Simulation summary

DFT (r2SCAN) predicts that Hg2NaCs3H8 in P-3m1 has a mean Bader basin volume (Cs) of 39.5 Å³, a mean Bader basin volume (Na) of 10.9 Å³, a mean Bader basin volume (Hg) of 30.1 Å³ and a mean Bader basin volume (H) of 13.4 Å³.
DFT (r2SCAN) predicts that HfCu2BaS4 in I222 (on the lattice of BaCu2HfSe4) has a static dielectric constant of 12.2.
DFT (r2SCAN) gives Al8CaBa3 in R3m an interband ε2 (0.5 eV) of 64, an interband ε2 (0.75 eV) of 55, an interband ε2 (1 eV) of 32, an interband ε2 (1.25 eV) of 28, an interband ε2 (1.5 eV) of 29 and an interband ε2 (2 eV) of 18.
HSE06+SOC predicts that holes in Mg2SrN2 in P-3m1 has a Seebeck coefficient at 300 K (doping 1e+18 per cm³) of 665 μV/K, a Seebeck coefficient at 300 K (doping 1e+19 per cm³) of 468 μV/K, a Seebeck coefficient at 300 K (doping 1e+20 per cm³) of 276 μV/K and a Seebeck coefficient at 300 K (doping 1e+21 per cm³) of 111 μV/K.
r²SCAN+rVV10 gives P-421m BaSe3(100) with a Fm-3m LaSe(100) overlayer (remark: this method failed a lab check: work of separation) a work of separation of 2.05 J/m².
DFT (r2SCAN) gives ULa6O12 in R-3 a nearest neighbours (U–O) of 2.10 Å and a nearest neighbours (La–O) of 2.36 Å.
r²SCAN+rVV10 gives Ga3Ti7Hf3Sb3 in P-62m a volume of 18.2 Å³ per atom.
DFT (r2SCAN) gives Pd3NiTiHf2As4 in Pm an electrons per atom (filled shells, Hf 5d) of 3.1, a band centre from the Fermi level (filled shells, Hf 5d) of -3.30 eV, an electrons per atom (filled shells, Ti 3d) of 2.9, a band centre from the Fermi level (filled shells, Ti 3d) of -2.32 eV, an electrons per atom (filled shells, Ni 3d) of 8.9 and a band centre from the Fermi level (filled shells, Ni 3d) of -2.15 eV.